Calculated properties

When Mn2CoInC (P4/mmm) is calculated with r2SCAN meta-GGA, the ε_2 at 3 eV excluding the intraband (Drude) term is 12 and the ε_2 at 5 eV excluding the intraband (Drude) term is 11.

We ran r2SCAN meta-GGA on Ca2Mg3Al (R-3m) and found that its ε_2 at 0.5 eV excluding the intraband (Drude) term is 86, its ε_2 at 0.75 eV excluding the intraband (Drude) term is 58, its ε_2 at 1 eV excluding the intraband (Drude) term is 36, its ε_2 at 1.25 eV excluding the intraband (Drude) term is 26, its ε_2 at 1.5 eV excluding the intraband (Drude) term is 15 and its ε_2 at 2 eV excluding the intraband (Drude) term is 8.9.

We ran r2SCAN meta-GGA on WRh₆Zn₅ (Cmmm) and found that its ε_2 at 3 eV excluding the intraband (Drude) term is 20 and its ε_2 at 5 eV excluding the intraband (Drude) term is 7.1.

We ran r2SCAN meta-GGA on La₃TiP₅ (P6₃/mcm) and found that its ε_2 at 0.5 eV excluding the intraband (Drude) term is 29, its ε_2 at 0.75 eV excluding the intraband (Drude) term is 19, its ε_2 at 1 eV excluding the intraband (Drude) term is 9.0, its ε_2 at 1.25 eV excluding the intraband (Drude) term is 8.5, its ε_2 at 1.5 eV excluding the intraband (Drude) term is 8.8 and its ε_2 at 2 eV excluding the intraband (Drude) term is 16.

We ran r2SCAN meta-GGA on ScMgZrZn (F4̄3m) and found that its ε_2 at 0.5 eV excluding the intraband (Drude) term is 58, its ε_2 at 0.75 eV excluding the intraband (Drude) term is 44, its ε_2 at 1 eV excluding the intraband (Drude) term is 32, its ε_2 at 1.25 eV excluding the intraband (Drude) term is 29, its ε_2 at 1.5 eV excluding the intraband (Drude) term is 24 and its ε_2 at 2 eV excluding the intraband (Drude) term is 16.

When La₃Y₃MgS₈ (R3̄m) is calculated with r2SCAN meta-GGA, the ε_2 at 0.5 eV excluding the intraband (Drude) term is 3.7, the ε_2 at 0.75 eV excluding the intraband (Drude) term is 1.2, the ε_2 at 1 eV excluding the intraband (Drude) term is 0.74, the ε_2 at 1.25 eV excluding the intraband (Drude) term is 1.1, the ε_2 at 1.5 eV excluding the intraband (Drude) term is 2.2 and the ε_2 at 2 eV excluding the intraband (Drude) term is 1.6.

We ran r2SCAN meta-GGA on CaMg5In2 (Immm) and found that its ε_2 at 0.5 eV excluding the intraband (Drude) term is 41, its ε_2 at 0.75 eV excluding the intraband (Drude) term is 31, its ε_2 at 1 eV excluding the intraband (Drude) term is 41, its ε_2 at 1.25 eV excluding the intraband (Drude) term is 47, its ε_2 at 1.5 eV excluding the intraband (Drude) term is 49 and its ε_2 at 2 eV excluding the intraband (Drude) term is 31.

When Y₄GePSe₂ (P2/m) is calculated with r2SCAN meta-GGA, the ε_2 at 3 eV excluding the intraband (Drude) term is 7.6 and the ε_2 at 5 eV excluding the intraband (Drude) term is 7.2.